Computed values

RuRhPt2Al4 (space group P4mm), neutral Al vacancy defect (next to 8 Pt), 32-atom cell; DFT (LDA); DOS near EF (about ±0.4 eV): 0.299 states/eV per atom
EuRu2Si2 (space group I4/mmm); v2-sregTM; computed band gap: 0.00 eV
buetschliite (K2Ca(CO3)2); DFT (r2SCAN); Fröhlich binding energy for holes: 354 meV; electron Fröhlich polaron binding energy: 214 meV
Sr3Mo2Al3 (space group Cmcm); DFT (r2SCAN) (remark: the magnetic order is undecided); net spin moment: 0.05 μ_B/atom
wurtzite CoO (space group P63mc); Boltzmann equation in r2SCAN+U (remark: without scattering by spins); ratio of the largest to the smallest principal lattice thermal conductivity at 300 K in r2SCAN with a Hubbard U correction: 1.14; r2SCAN+U phonon thermal conductivity at 300 K in the direction of poorest heat conduction: 52.73 W/(m K); orientation-averaged phonon thermal conductivity at T = 300 K from r²SCAN+U Boltzmann transport calculations: 55.12 W/(m K)
InSb0.978N0.022 (space group F-43m), random solid solution; hybrid DFT (HSE06); computed band gap: 0.14 eV
Sr2MnTe2F2 (space group P-4m2), Cr-on-Mn substitution, 1 in 4; r2SCAN+rVV10; computed largest energy gap near the Fermi level: 1.468 eV; computed highest occupied to lowest unoccupied eigenvalue gap: 0.000 eV
ordered Mg0.5Zn0.5Pd (space group P4/mmm); DFT (r2SCAN); C11: 201 GPa; C12: 75.4 GPa; C13: 110 GPa; C33: 149 GPa; C44: 77.1 GPa; C66: 53.5 GPa
M'-YTaO4 (space group P2/c), Nb-on-Y substitution, 1 in 4; DFT (LDA); net spin magnetization integrated over the cell: 2 μB; maximum spin magnetic moment on a single atom: 1.335 μB
KLiSrBr4 (space group P21/m); r2SCAN+rVV10 shifted to the HSE06 gap; direct absorption edge (α = 1 μm⁻¹): 5.53 eV; computed absorption onset relative to the band gap: 0.17 eV; direct absorption edge (α = 10 μm⁻¹): 6.47 eV; direct contribution to the absorption coefficient at 589 nm: 0.00 per μm; photovoltaic efficiency limit of a 0.5 μm film from direct optical transitions: 0.0 %
Ta5Ge (space group Cmmm); PET-OMAD-S (machine-learned potential); enthalpy of formation: -0.12 eV atom⁻¹
CsZnSb (space group P6_3/mmc); SevenNet-0+D3(BJ) (machine-learned potential) (remark: without LO-TO splitting); top zone-centre optical mode: 163 cm-1
Sr3Cu2O4F2 (space group I4/mmm); hybrid DFT (HSE06); high-frequency dielectric constant ε∞: 3.81; index of refraction (n): 1.95; n_max − n_min: 0.310; optical reflectivity at photon energies below Eg: 0.104; αe: 17.5 Å³ per formula unit
BaC2O2N2 (space group R-3c); DFT (r2SCAN); average Bader charge of Ba: 1.68 e; average Bader charge of C: 1.82 e; average Bader charge of O: -1.33 e; average Bader charge of N: -1.33 e
FeRh3Ga2 (space group P4/mmm); DFT (r2SCAN); absorptive part ε2 of the interband dielectric function averaged from 800 to 2500 nm: 21
La5Co2 (space group C2/c); DFT (r2SCAN); G: 14.0 GPa; modulus of elasticity: 37.1 GPa; Poisson's ratio (μ): 0.33; ρ_calc: 6.74 g/cm3; bulk modulus of elasticity: 36.2 GPa; elastic anisotropy index Aᵁ: 0.47
alpha-CaAlF5 (space group C2/c), (110) slab, top layer F, then F and Ca, from the bulk band edges; DFT (r2SCAN); surface IP: 9.33 eV
SrPt2InSn (space group P21/m); DFT (r2SCAN); orbital-resolved DOS at EF for Sr 4d (eV⁻¹ per Sr atom): 0.34; orbital-resolved DOS at EF for Pt 5d (eV⁻¹ per Pt atom): 0.24; orbital-resolved DOS at EF for In 5s (eV⁻¹ per In atom): 0.092; orbital-resolved DOS at EF for In 5p (eV⁻¹ per In atom): 0.43; orbital-resolved DOS at EF for Sn 5s (eV⁻¹ per Sn atom): 0.055; orbital-resolved DOS at EF for Sn 5p (eV⁻¹ per Sn atom): 0.41
ZnGa2TeS3 (space group P1), (001) slab, top layer half a plane of Ga, then Te, from the bulk band edges; DFT (r2SCAN); surface IP: 5.41 eV
CuTiPS5 (space group P-1); r2SCAN+rVV10; mean energy of the filled sulfur 3p states measured from the valence band edge: -3.12 eV
sulvanite-type Cu3VTe4 (space group P-43m), V on Cu's site; r2SCAN+rVV10 with HSE06 band edges; (0/+1) charge transition level above the VBM: 0.43 eV; (0/+1) charge transition level below the CBM: 0.67 eV; (−1/0) charge transition level above the VBM: 0.80 eV; (−1/0) charge transition level below the CBM: 0.29 eV; (−2/−1) charge transition level above the VBM: 1.05 eV; (−2/−1) charge transition level below the CBM: 0.05 eV
aluminate sodalite Ca4Al6O12S, neutral Al vacancy defect; DFT (r2SCAN); change in net magnetic moment per vacancy: 1 μB
ErH2(BH4) (space group P-3); r2SCAN+rVV10 (remark: 4f levels left out); computed band gap: 1.57 eV
MnAlCr4S8 (space group F-43m); DFT (r2SCAN); upper limit of the phonon spectrum: 402 cm-1; average phonon frequency: 246 cm-1; TD derived from the average phonon frequency: 472 K; width of the largest phonon bandgap: 22 cm-1; vibrational zero-point energy: 45.7 meV per atom; isochoric specific heat capacity (298 K): 0.563 J g⁻¹ K⁻¹
Li2SrPbBr6 (space group R3); r2SCAN shifted to the HSE06 gap with spin–orbit coupling; direct absorption edge (α = 1 μm⁻¹): 3.90 eV; computed absorption onset relative to the band gap: 0.14 eV; direct absorption edge (α = 10 μm⁻¹): 3.94 eV; direct contribution to the absorption coefficient at 589 nm: 0.00 per μm; photovoltaic efficiency limit of a 0.5 μm film from direct optical transitions: 0.1 %
Ca2CuZn6 (space group P-3m1); DFT (r2SCAN); absolute value of eQV_zz/h at the copper nucleus: 1.01 MHz; highest-frequency Cu NQR line: 0.503 MHz; Zn-site Vzz: -1.56 ×10²¹ V/m²; EFG asymmetry (Zn): 0.72; absolute value of eQV_zz/h at the zinc nucleus: 4.60 MHz; highest-frequency Zn NQR line: 1.28 MHz
Pb2O3 (space group Pnma), (001) slab, 11.7 Å film; DFT-PBEsol (remark: doubtful: the cells may differ in a second way, such as a distortion that only some of them made, so their differences needn't come from the stated change); surface IP: 5.01 eV
CsCrUO6(OH)·H2O (space group P2_1/c); DFT (r2SCAN); energy above the ground-state hull: 0.0 meV per atom; atomisation energy per atom: 4.90 eV atom⁻¹; ρ_calc: 4.29 g/cm3; heat of formation with spin-orbit effects included: -2.095 eV atom⁻¹
Ni4InSb12 (space group Im-3); DFT (r2SCAN); average Bader volume of Ni: 14.0 Å^3; average Bader volume of In: 24.5 Å^3; average Bader volume of Sb: 26.3 Å^3
C3H6ClN3O4 (space group Cmc2_1); r2SCAN+rVV10; energy above the ground-state hull: 590 meV per atom; atomisation energy per atom: 4.02 eV atom⁻¹; ρ_calc: 1.85 g/cm3
CSe2 (space group Pa-3); rev-vdW-DF2; lowest optical-branch frequency at the BZ center (negative for an imaginary mode): 23.55 cm-1
Sb3AsTe6 (space group P21/m), (10-1) surface, ending in Te over As, Te and Sb, from the bulk band edges; r2SCAN+rVV10; surface electron affinity (EA): 4.63 eV